Calculated properties

When KAlP2 in C2221 is calculated with HSE06, the net moment per formula unit is 0.00 μB.
When Li₂₃N₈H in Pmn2₁, No. 31 is calculated with HSE06, the magnetic moment is 0.00 μB/formula unit.
We ran r²SCAN on KAgThS3 in Cmcm and found that its magnetic moment is 0.00 μB/formula unit.
When Ni₂MoO₆ in P4₂/mnm, No. 136 is calculated with r²SCAN+U, the magnetic moment per formula unit is 0.00 μB.
We ran r²SCAN on TlAl₂AsO₆ in P312, No. 149 and found that its total magnetic moment is 0.00 μB/formula unit.
We ran r²SCAN on PrCoSi2 in Cmcm (remark: 4f moments left out) and found that its magnetic moment per formula unit is 0.00 μB.
We ran PBE on ZrBe2Ge2 in I4/mmm and found that its total magnetic moment is 0.00 μB per formula unit.
When ZnGeCrO₄ in Pnma, No. 62 is calculated with r²SCAN (remark: another spin order may be lower), the total spin moment is 3.95 μB/formula unit.
When Tl2SrS2 in R-3m is calculated with r²SCAN, the net moment per formula unit is 0.00 μB.
We ran r²SCAN on HfNi in Pnma, No. 62 and found that its magnetic moment is 0.00 μB/formula unit.
We ran r²SCAN on CuTh₅PO₉ in P3̄m1, No. 164 and found that its net moment per formula unit is 0.00 μB.
When CuZn2AlSe4 in I-42m is calculated with HSE06, the magnetic moment per formula unit is 0.00 μB.